DFT results

According to SevenNet-0 (machine-learned potential), tetragonal RhFeBaP2 in No. 119 has a cell volume (10 atoms) of 194.3 Å³.
At the DFT-r2SCAN level, cubic AlCaF6 in No. 225 shows a cell volume (32 atoms) of 526.1 Å³.
At the DFT-r2SCAN level, orthorhombic InPt5Pd6 in No. 65 shows a volume of the conventional unit cell (24 atoms) of 368.6 Å³ and a volume per atom of 15.36 Å³.
At the PET-OMat-S (machine-learned potential) level, Fe2Rh6Al3Ga in I4mm shows a conventional cell volume of 326.5 Å³, a number of formula units Z of 2 and a volume per atom of 13.60 Å³.
According to DFT (LDA), hexagonal SiGe in No. 187 has a cell volume of 164.6 Å³, a number of formula units Z of 4 and a volume per atom of 20.57 Å³.
According to r²SCAN+rVV10, Sr2AuP in P21/m has a unit cell volume of 219.9 Å³, a number of formula units Z of 2 and a volume per atom of 27.49 Å³.
At the DFT-r2SCAN level, β1-NdMg3 shows a unit cell volume (16 atoms) of 420.5 Å³.
At the r²SCAN+U level, tetragonal W2ZnCuSr4O12 in No. 83 shows a unit cell volume of 249.0 Å³ and a number of formula units Z of 1.
According to EAM (force field), trigonal Al3AgTi in No. 156 has a volume of the unit cell of 99.60 Å³ and a number of atoms in the cell of 5.
According to DFT-PBEsol, tetragonal SnGe3 in No. 115 has a volume of the unit cell of 102.8 Å³ and a number of formula units Z of 1.
At the DFT-PBEsol level, rhombohedral Sc2TeS in No. 160 shows a volume of the conventional unit cell (hexagonal axes, 12 atoms) of 243.9 Å³.
At the DFT-PBEsol level, trigonal Zn2NaKSb2 in No. 164 shows a volume of the conventional unit cell of 163.9 Å³ and a number of atoms in the cell of 6.
At the DFT-HSE06 level, hexagonal CuHf4C2S in No. 187 shows a unit cell volume of 122.5 Å³, a number of formula units Z of 1 and a volume per atom of 15.31 Å³.
At the PET-OMat-S+D3(BJ) (machine-learned potential) level, CaCdSe2 in R-3m shows a unit cell volume (hexagonal axes) of 288.9 Å³ and a number of formula units Z of 3.
According to TPSS, cubic Cu2O3 in No. 224 has a cell volume (Z = 2) of 102.1 Å³.
At the PET-OMat-S (machine-learned potential) level, tetragonal Zn2CaSrCl8 in No. 82 shows a cell volume of 606.0 Å³, a number of formula units Z of 2 and a volume per atom of 25.25 Å³.
According to MACE-MPA-0 (machine-learned potential), tetragonal TaHfN2 in No. 123 has a cell volume of 45.09 Å³, a number of atoms in the cell of 4 and a volume per atom of 11.27 Å³.
According to r²SCAN+D3(BJ)-ATM, tetragonal Al8IrTiHf in No. 139 has a unit-cell volume of 713.9 Å³ and a number of atoms in the cell of 44.
According to HSEsol, tetragonal BeMg4Li2Se6 in No. 82 has a volume of the unit cell (Z = 2) of 573.0 Å³.
At the PET-OMAD-S (machine-learned potential) level, CsCl-type CsBr shows a unit cell volume (Z = 1) of 76.12 Å³ and a volume per atom of 38.06 Å³.
According to DFT-PBEsol, Mo4Pd in Fmmm has a cell volume V (Z = 4) of 302.6 Å³.
According to DFT-r2SCAN, cubic Zr3HfC4 in No. 221 has a unit cell volume of 103.4 Å³, a number of atoms in the cell of 8 and a volume per atom of 12.93 Å³.
At the r²SCANh level, cubic CdMg15C8 in No. 216 shows a unit cell volume of 1284 Å³ and a number of formula units Z of 4.
At the r²SCAN+rVV10 level, triclinic SnGe2O5 in No. 2 shows a volume of the unit cell (32 atoms) of 371.5 Å³.
According to DFT-r2SCAN, MnTi3N4 in Pm-3m has a volume of the unit cell (8 atoms) of 75.52 Å³.
According to r²SCAN+rVV10, monoclinic SnC6P2H18Cl4 in No. 14 has a cell volume (62 atoms) of 718.0 Å³.
At the DFT-r2SCAN level, trigonal SnCsO6I in No. 149 shows a volume of the conventional unit cell of 166.1 Å³, a number of atoms in the cell of 9 and a volume per atom of 18.45 Å³.
At the PW91 level, Li2TiWO6 in R3 shows a volume of the unit cell (hexagonal axes, Z = 3) of 326.7 Å³.
At the DFT-r2SCAN level, wurtzite InP in P63mc shows a cell volume (4 atoms) of 102.9 Å³.
At the DFT-r2SCAN level, triclinic Zn2Ta9 in No. 2 shows a unit cell volume of 1337 Å³ and a number of formula units Z of 7.
At the PET-OMat-S (machine-learned potential) level, rhombohedral B4NPAs2 in No. 160 shows a cell volume V (hexagonal axes) of 275.5 Å³, a number of atoms in the cell of 24 and a volume per atom of 11.48 Å³.
At the r²SCAN+rVV10 level, Rb17BaMg9OF35 in I4mm shows a cell volume of 1996 Å³ and a number of formula units Z of 2.